Q: What does r²SCAN give for cubic TiW3N4 (space group Pm-3m)?
A: The real part of the relative permittivity at 633 nm is -34 and the imaginary dielectric function ε_2(633 nm) is 8.8.

Task: estimate the r²SCAN result for tetragonal CaTiTaIr2 (space group I-4m2).
Answer: real part of the relative permittivity at 633 nm 4.1 and imaginary dielectric function ε_2(633 nm) 13